Computed values

Within MACE-MPA-0 (machine-learned potential), CuAgB2Se4 (I-4) is found to have a Hill-averaged shear modulus G_H of 24.96 GPa, a VRH-averaged elastic modulus E of 67.92 GPa, a frequency of the highest optical mode at Γ in the computed cell of 502.2 cm^-1, a Poisson's ratio from the Hill-averaged bulk and shear moduli of 0.360, a longitudinal wave velocity of the polycrystalline aggregate of 4.488 km s⁻¹ and a polycrystalline transverse sound velocity of 2.097 km s⁻¹.
RbK2TlCl4 (P2/m) was studied in SevenNet-l3i5 (machine-learned potential), where its Hill-averaged shear modulus G_H equals 8.36 GPa, its VRH-averaged elastic modulus E equals 21.39 GPa, its Poisson's ratio from the Hill-averaged bulk and shear moduli equals 0.280, its longitudinal wave velocity of the polycrystalline aggregate equals 2.981 km s⁻¹, its polycrystalline transverse sound velocity equals 1.647 km s⁻¹ and its Debye temperature Θ_D from the average sound velocity equals 168.1 K.
Nb5WC3 (P3m1) was studied in DFT (PBEsol), where its Hill-averaged shear modulus G_H equals 116.6 GPa, its VRH-averaged elastic modulus E equals 302.6 GPa, its elastic stiffness coefficient c11 equals 456.6 GPa, its elastic stiffness coefficient c12 equals 150.7 GPa, its elastic stiffness coefficient c13 equals 141.2 GPa and its elastic stiffness coefficient c33 equals 462.2 GPa.
AlS2 (P-1) was studied in rev-vdW-DF2, where its Hill-averaged shear modulus G_H equals 14.09 GPa, its VRH-averaged elastic modulus E equals 35.13 GPa and its Poisson's ratio from the Hill-averaged bulk and shear moduli equals 0.247.
Within PET-OMat-S (machine-learned potential), RbTlBa2Br6 (R3) is found to have a Hill-averaged shear modulus G_H of 4.19 GPa, a VRH-averaged elastic modulus E of 11.41 GPa, an elastic stiffness coefficient c11 of 21.00 GPa, an elastic stiffness coefficient c12 of 13.42 GPa, an elastic stiffness coefficient c13 of 11.16 GPa and an elastic stiffness coefficient c33 of 15.06 GPa.
TlOCl (Pmmn) was studied in DFT-LDA, where its Hill-averaged shear modulus G_H equals 18.33 GPa, its VRH-averaged elastic modulus E equals 47.36 GPa and its Poisson's ratio from the Hill-averaged bulk and shear moduli equals 0.292.
Within PET-OMat-S (machine-learned potential), Y2RuCoZn (Imm2) is found to have a Hill-averaged shear modulus G_H of 29.17 GPa, a VRH-averaged elastic modulus E of 79.02 GPa, a Poisson's ratio from the Hill-averaged bulk and shear moduli of 0.354, a longitudinal wave velocity of the polycrystalline aggregate of 4.315 km s⁻¹, a polycrystalline transverse sound velocity of 2.050 km s⁻¹ and a Debye temperature Θ_D from the average sound velocity of 256.0 K.
Cs2Li4Ac2BiSb3 (Cm) was studied in PET-MAD-S 1.6 (machine-learned potential), where its Hill-averaged shear modulus G_H equals 16.79 GPa, its VRH-averaged elastic modulus E equals 39.71 GPa, its Poisson's ratio from the Hill-averaged bulk and shear moduli equals 0.183, its longitudinal wave velocity of the polycrystalline aggregate equals 2.853 km s⁻¹, its polycrystalline transverse sound velocity equals 1.778 km s⁻¹ and its Debye temperature Θ_D from the average sound velocity equals 179.3 K.
Within PET-OMAD-S (machine-learned potential), ordered La2S2Te0.5Se0.5 (C2/m) is found to have a Hill-averaged shear modulus G_H of 12.04 GPa, a VRH-averaged elastic modulus E of 32.84 GPa, a frequency of the highest optical mode at Γ in the computed cell of 257.9 cm^-1, a Poisson's ratio from the Hill-averaged bulk and shear moduli of 0.363, a longitudinal wave velocity of the polycrystalline aggregate of 3.586 km s⁻¹ and a polycrystalline transverse sound velocity of 1.661 km s⁻¹.
Within MACE-MPA-0 (machine-learned potential), ordered ZnS0.5Se0.25Te0.25 (I-42m) is found to have a Hill-averaged shear modulus G_H of 26.26 GPa, a VRH-averaged elastic modulus E of 68.24 GPa, an elastic stiffness coefficient c11 of 76.61 GPa, an elastic stiffness coefficient c12 of 45.34 GPa, an elastic stiffness coefficient c13 of 45.92 GPa and an elastic stiffness coefficient c33 of 82.72 GPa.
Within SevenNet-0 (machine-learned potential), Na3TaSe4 (I-42m) is found to have a Hill-averaged shear modulus G_H of 4.68 GPa, a VRH-averaged elastic modulus E of 12.71 GPa, an elastic stiffness coefficient c11 of 21.46 GPa, an elastic stiffness coefficient c12 of 14.11 GPa, an elastic stiffness coefficient c13 of 11.22 GPa and an elastic stiffness coefficient c33 of 19.25 GPa.
TaMo3C4 (Pm-3m) was studied in PET-MAD-S 1.6 (machine-learned potential), where its Hill-averaged shear modulus G_H equals 92.00 GPa, its VRH-averaged elastic modulus E equals 250.2 GPa, its frequency of the highest optical mode at Γ in the computed cell equals 514.8 cm^-1, its Poisson's ratio from the Hill-averaged bulk and shear moduli equals 0.360, its longitudinal wave velocity of the polycrystalline aggregate equals 6.439 km s⁻¹ and its polycrystalline transverse sound velocity equals 3.012 km s⁻¹.
Within SevenNet-0 (machine-learned potential), Mn4FeNi3 (Pmmm) is found to have a Hill-averaged shear modulus G_H of 47.02 GPa, a VRH-averaged elastic modulus E of 126.8 GPa, a Poisson's ratio from the Hill-averaged bulk and shear moduli of 0.349, a longitudinal wave velocity of the polycrystalline aggregate of 5.126 km s⁻¹, a polycrystalline transverse sound velocity of 2.470 km s⁻¹ and a Debye temperature Θ_D from the average sound velocity of 359.4 K.
Within MACE-MPA-0 (machine-learned potential), MgSc2GeO6 (R3) is found to have a Hill-averaged shear modulus G_H of 85.44 GPa, a VRH-averaged elastic modulus E of 216.4 GPa, an elastic stiffness coefficient c11 of 295.0 GPa, an elastic stiffness coefficient c12 of 125.0 GPa, an elastic stiffness coefficient c13 of 81.79 GPa and an elastic stiffness coefficient c33 of 238.4 GPa.
Within Stillinger-Weber (force field), ordered Cd0.5Hg0.25Zn0.25Se (R3m) is found to have a Hill-averaged shear modulus G_H of 26.69 GPa, a VRH-averaged elastic modulus E of 69.17 GPa, an elastic stiffness coefficient c11 of 100.2 GPa, an elastic stiffness coefficient c12 of 39.96 GPa, an elastic stiffness coefficient c13 of 34.37 GPa and an elastic stiffness coefficient c33 of 91.39 GPa.
Within SevenNet-0 (machine-learned potential), ScRhAu2 (I4/mmm) (remark: doubtful: it relaxed to a cell whose proportions differ from the given one's by over 8%) is found to have a Hill-averaged shear modulus G_H of 21.84 GPa, a VRH-averaged elastic modulus E of 62.13 GPa, an elastic stiffness coefficient c11 of 155.8 GPa, an elastic stiffness coefficient c12 of 128.1 GPa, an elastic stiffness coefficient c13 of 117.0 GPa and an elastic stiffness coefficient c33 of 167.1 GPa.
C16Cl8N2 (P-1) was studied in PET-OMat-S+D3(BJ) (machine-learned potential), where its Hill-averaged shear modulus G_H equals 6.65 GPa, its VRH-averaged elastic modulus E equals 16.81 GPa and its Poisson's ratio from the Hill-averaged bulk and shear moduli equals 0.264.
Within SevenNet-l3i5 (machine-learned potential), ScCo2BSi (I4mm) is found to have a Hill-averaged shear modulus G_H of 74.66 GPa, a VRH-averaged elastic modulus E of 199.4 GPa, an elastic stiffness coefficient c11 of 295.6 GPa, an elastic stiffness coefficient c12 of 158.1 GPa, an elastic stiffness coefficient c13 of 166.6 GPa and an elastic stiffness coefficient c33 of 251.2 GPa.
Within PET-OMat-S (machine-learned potential), AgCu4PtSn2 (Pmm2) is found to have a Hill-averaged shear modulus G_H of 36.96 GPa, a VRH-averaged elastic modulus E of 99.63 GPa, a Poisson's ratio from the Hill-averaged bulk and shear moduli of 0.348, a longitudinal wave velocity of the polycrystalline aggregate of 3.877 km s⁻¹, a polycrystalline transverse sound velocity of 1.872 km s⁻¹ and a Debye temperature Θ_D from the average sound velocity of 250.5 K.
Hg2Zn5S7 (R3m) was studied in DFT (PBEsol), where its Hill-averaged shear modulus G_H equals 26.58 GPa, its VRH-averaged elastic modulus E equals 70.90 GPa, its elastic stiffness coefficient c11 equals 103.3 GPa, its elastic stiffness coefficient c12 equals 52.64 GPa and its elastic stiffness coefficient c13 equals 48.30 GPa.
Nb2Ru5Ir (Amm2) was studied in PET-MAD-S 1.6 (machine-learned potential), where its Hill-averaged shear modulus G_H equals 89.42 GPa, its VRH-averaged elastic modulus E equals 237.6 GPa, its Poisson's ratio from the Hill-averaged bulk and shear moduli equals 0.329, its longitudinal wave velocity of the polycrystalline aggregate equals 5.276 km s⁻¹, its polycrystalline transverse sound velocity equals 2.665 km s⁻¹ and its Debye temperature Θ_D from the average sound velocity equals 364.3 K.
ScPt2Au (P4/mmm) was studied in PET-OMAD-S (machine-learned potential), where its Hill-averaged shear modulus G_H equals 83.06 GPa, its VRH-averaged elastic modulus E equals 216.6 GPa, its elastic stiffness coefficient c11 equals 266.4 GPa, its elastic stiffness coefficient c12 equals 137.3 GPa, its elastic stiffness coefficient c13 equals 144.2 GPa and its elastic stiffness coefficient c33 equals 274.7 GPa.
Within PET-OMat-S (machine-learned potential), ZnAl2SnN4 (Cm) is found to have a Hill-averaged shear modulus G_H of 87.42 GPa, a VRH-averaged elastic modulus E of 221.7 GPa, a frequency of the highest optical mode at Γ in the computed cell of 684.9 cm^-1, a configurational energy relative to the ordered Pm structure containing 46% unlike pairs of -23.18 meV/atom, a Poisson's ratio from the Hill-averaged bulk and shear moduli of 0.268 and a longitudinal wave velocity of the polycrystalline aggregate of 7.417 km s⁻¹.
Within DFT (PBEsol), LiCa2AgCl6 (R3) is found to have a Hill-averaged shear modulus G_H of 10.03 GPa, a VRH-averaged elastic modulus E of 27.39 GPa, an elastic stiffness coefficient c11 of 47.21 GPa, an elastic stiffness coefficient c12 of 28.02 GPa and an elastic stiffness coefficient c13 of 27.26 GPa.
TiNiZnIn (F-43m) was studied in PET-OMat-S (machine-learned potential), where its Hill-averaged shear modulus G_H equals 34.06 GPa, its VRH-averaged elastic modulus E equals 93.18 GPa, its elastic stiffness coefficient c11 equals 139.2 GPa, its elastic stiffness coefficient c12 equals 106.5 GPa, its elastic stiffness coefficient c44 equals 55.49 GPa and its Poisson's ratio from the Hill-averaged bulk and shear moduli equals 0.368.
Within MACE-MPA-0 (machine-learned potential), IrMn (P4/mmm) is found to have a Hill-averaged shear modulus G_H of 115.2 GPa, a VRH-averaged elastic modulus E of 281.4 GPa, a Poisson's ratio from the Hill-averaged bulk and shear moduli of 0.222, a longitudinal wave velocity of the polycrystalline aggregate of 4.629 km s⁻¹, a polycrystalline transverse sound velocity of 2.768 km s⁻¹ and a Debye temperature Θ_D from the average sound velocity of 381.6 K.
Within PET-OMat-S (machine-learned potential), RhCoPd2As2 (P-4m2) is found to have a Hill-averaged shear modulus G_H of 26.70 GPa, a VRH-averaged elastic modulus E of 75.78 GPa, an elastic stiffness coefficient c11 of 194.4 GPa, an elastic stiffness coefficient c12 of 125.7 GPa, an elastic stiffness coefficient c13 of 126.9 GPa and an elastic stiffness coefficient c33 of 279.8 GPa.
Ta3NbAs2P2 (Cm) was studied in PET-MAD-S 1.6 (machine-learned potential), where its Hill-averaged shear modulus G_H equals 101.6 GPa, its VRH-averaged elastic modulus E equals 252.5 GPa, its frequency of the highest optical mode at Γ in the computed cell equals 391.4 cm^-1, its enthalpy of mixing ΔH_mix from the Cm end members Nb2AsP and Ta2AsP equals -1.106 meV/atom, its Poisson's ratio from the Hill-averaged bulk and shear moduli equals 0.243 and its longitudinal wave velocity of the polycrystalline aggregate equals 5.313 km s⁻¹.
Within PET-OMat-S (machine-learned potential), RbNa2TcO4 (I-4) is found to have a Hill-averaged shear modulus G_H of 16.88 GPa, a VRH-averaged elastic modulus E of 44.09 GPa, an elastic stiffness coefficient c11 of 75.59 GPa, an elastic stiffness coefficient c12 of 23.17 GPa, an elastic stiffness coefficient c13 of 28.47 GPa and an elastic stiffness coefficient c33 of 41.68 GPa.
ordered Sc0.4In0.4Al0.2N (C2/m) was studied in PET-OMat-S (machine-learned potential), where its Hill-averaged shear modulus G_H equals 110.6 GPa, its VRH-averaged elastic modulus E equals 274.4 GPa, its Poisson's ratio from the Hill-averaged bulk and shear moduli equals 0.241, its longitudinal wave velocity of the polycrystalline aggregate equals 7.358 km s⁻¹, its polycrystalline transverse sound velocity equals 4.299 km s⁻¹ and its Debye temperature Θ_D from the average sound velocity equals 627.7 K.
Pb2SnS2Te (P3m1) was studied in DFT (PBEsol), where its Hill-averaged shear modulus G_H equals 30.73 GPa, its VRH-averaged elastic modulus E equals 77.64 GPa, its elastic stiffness coefficient c11 equals 93.76 GPa, its elastic stiffness coefficient c12 equals 29.76 GPa, its elastic stiffness coefficient c13 equals 42.10 GPa and its elastic stiffness coefficient c33 equals 76.96 GPa.
Within rigid-ion Morse (force field), Ba4ZrSnO8 (Cmmm) is found to have a Hill-averaged shear modulus G_H of 51.01 GPa, a VRH-averaged elastic modulus E of 131.7 GPa, a frequency of the highest optical mode at Γ in the computed cell of 862.0 cm^-1, a Poisson's ratio from the Hill-averaged bulk and shear moduli of 0.291, a longitudinal wave velocity of the polycrystalline aggregate of 5.241 km s⁻¹ and a polycrystalline transverse sound velocity of 2.844 km s⁻¹.